First-principles data

- Se-Sb-Ge glass (40 at.% Sb and 14 at.% Ge, balance Se): r2SCAN with HSE06's shift (remark: a learned potential made the glass) n at 1550 nm 3.884